First-principles data

1. CrRhAs2 (Pmc2_1): DFT (r2SCAN) net magnetization 0.46 T, spin polarisation at the Fermi level -1 %
2. Nb4Rh5As5 (I-4): DFT (r2SCAN) ΔE(VB1–VB2) 0.01 eV
3. tetragonal Ca2ZnN2 (001)/tetragonal AgYTe2 (001) heterointerface: r2SCAN+rVV10 with HSE06 band edges band offset VBM(Ca2ZnN2) − VBM(AgYTe2) 0.112 eV, band offset CBM(Ca2ZnN2) − CBM(AgYTe2) 0.274 eV
4. SrNi4As2 (R-3m): r2SCAN+rVV10 density 7.32 g cm⁻³, energy relative to competing phases 43 meV per atom, E_coh per atom 4.47 eV per atom, DOS(E_F) 0.58 per eV per atom
5. Ca2BiNbO6 (Cmc21): hybrid DFT (HSE06) theoretical minimum direct energy gap 4.36 eV, theoretical E_gap with SO coupling 3.92 eV, theoretical smallest direct gap including spin–orbit coupling (SOC) 3.95 eV
6. PbCo3(P2O7)2 (P21/c): r2SCAN+U net spin moment 0.00 μB/atom
7. SrLaPt2 (Amm2): DFT (r2SCAN) bulk modulus 69 GPa
8. K4InIBr4 (I4/m): DFT (PBEsol) mean atomic volume 36.5 Å³ per atom
9. NASICON-type silver zirconium phosphate: DFT (r2SCAN) most intense Raman peak 1026 1/cm, area % of the strongest Raman peak 23, Raman scattering efficiency of the most intense mode 74 ×10⁻⁹ per cm per sr, Raman scattering efficiency integrated over the whole spectrum 330 ×10⁻⁹ per cm per sr, ⟨ε_∞⟩ 3.03
10. Bi12VO20 (I23): r2SCAN+U average frequency weighted by the Bi partial VDOS 101 1/cm, average frequency weighted by the V partial VDOS 391 1/cm, average frequency weighted by the O partial VDOS 354 1/cm
11. beta-pyrochlore CsW2O6: r2SCAN, from the optical spectrum ω_p,intra 1.02 eV
12. U4TiO4Se4 (C2/m): DFT (r2SCAN) magnitude of the Ti spin magnetic moment with spin-orbit coupling 0.74 μB, total spin magnetization with SOC 11.53 μB per formula unit
13. CsNpOsO6 (Imma): DFT (r2SCAN) V_zz at the Cs nucleus -0.27 ×10²¹ V/m², Cs quadrupolar coupling magnitude 0.022 MHz, max. NQR freq. (Cs) 0.004 MHz
14. BaCoO2 (P3121), (01-12) surface, ending in O over O and Co, from the bulk band edges: r2SCAN+U surface IP 4.16 eV
15. AgSnSb (F-43m), [001] axis strained uniaxially by +1.5%: DFT (LDA) mean atomic volume 25.1 Å³ per atom
16. TiCu2Zn3 (P4/mmm): DFT (r2SCAN) interband ε_2 at 3 eV 14, interband ε_2 at 5 eV 7.4
17. GaAl4As2Bi3 (I-4m2): DFT (PBEsol) mean atomic volume 28.1 Å³ per atom
18. ZnInAsSe (R3m): TM (remark: doubtful: the cell isn't fully relaxed) CBM effective mass 0.05 m₀
19. HfGeSe (P4/nmm): DFT (r2SCAN) average self-force constant of Hf 173 N/m, average self-force constant of Ge 152 N/m, average self-force constant of Se 138 N/m
20. V2SiAs2S2 (P-6m2): DFT (LDA) mean atomic volume 16.8 Å³ per atom
21. Al8CuIr3 (P422): DFT (PBEsol) bulk modulus 128 GPa
22. Si0.4B0.46C0.14 glass (ρ = 2.492 g/cm³): r2SCAN+rVV10 (remark: a learned potential made the glass) modulus of elasticity in tension 192.966 GPa, average nearest-neighbor bond length 1.964 Å, energy of formation from the elements 0.305 eV per atom, pressure (−Tr(σ)/3) -2.189 GPa
23. monoclinic ZrO2 (P21/c): DFT (r2SCAN) hole Fröhlich coupling constant 3.6, electron Fröhlich coupling constant 3.0
24. LaNi2Sb2 (P4/nmm): DFT (r2SCAN) volume-specific absorption cross-section σ_abs/V of a small sphere in H₂O (400–700 nm) 17 μm²/μm³, volume-specific absorption cross-section σ_abs/V of a small sphere in H₂O (700–1350 nm) 7.1 μm²/μm³